## Al1 Pt4 [I4/m]
GGA-PBE results
net magnetization: 0.00 μB per atom

## HP-LaPtSn
isotropic Eliashberg theory in PBEsol results
superconducting transition temperature from isotropic Eliashberg theory: 0.0 K

## C15 Laves phase CeIr$_2$
r²SCAN results
E$_{form}$: -0.82 eV/atom

## Cr1 Fe2 O4 [P$\bar{4}$m2]
r2SCAN+U results
density: 5.02 g/cm³
energy above the lowest-energy combination of other phases: 10 meV/atom

## Ba1 C2 Na2 O6 [R$\bar{3}$]
r2SCAN+rVV10 results
E$_{form}$: -2.12 eV/atom

## ordered In$_{0.25}$Sc$_{0.25}$Al$_{0.5}$N [R$\bar{3}$m]
PET-MAD-S 1.6 (machine-learned potential) results
Voigt–Reuss–Hill shear modulus: 151.7 GPa
E$_{VRH}$: 372.1 GPa
single-crystal elastic constant C11: 450.5 GPa
single-crystal elastic constant C12: 133.6 GPa
single-crystal elastic constant C13: 89.50 GPa
single-crystal elastic constant C33: 511.0 GPa

## B1 In1 P1 Sb1 [P3m1]
PET-OMAD-S (machine-learned potential) results
Voigt–Reuss–Hill shear modulus: 42.56 GPa
E$_{VRH}$: 107.1 GPa
single-crystal elastic constant C11: 131.8 GPa
single-crystal elastic constant C12: 41.59 GPa
single-crystal elastic constant C13: 34.09 GPa
single-crystal elastic constant C33: 187.1 GPa

## F6 Li1 Rb2 Sc1 [P4/mmm]
r²SCAN results
static k value: 14.2

## Cd1 Ga2 I8 [P$\bar{3}$]
rev-vdW-DF2 results
density: 4.46 g/cm³
energy above the lowest-energy combination of other phases: 54 meV/atom

## Ge1 N2 Zn1 [R3m], (11$\bar{2}$0) facet, 4.8 Å film
r2SCANh results
calculated E$_g$: 1.40 eV
experiment: bulk Ge1 N2 Zn1 (orthorhombic, Pna21): band gap = 3.3 eV (direct)

## K2 Nb1 O6 V1 [Amm2]
r²SCAN results
E$_{form}$: -2.62 eV/atom

## Fe4 Lu1 Si2 [P4$_2$/mnm]
GGA-PBEsol results
remark: the magnetic order is undecided
maximum local moment m$_{max}$: 0.92 μB
magnetisation μ$_{0M}$: 0.45 T
modulus of the electron spin polarization P(E$_F$): 21 %
lowest energy among non-FM spin configurations, referenced to FM: 4 meV per magnetic atom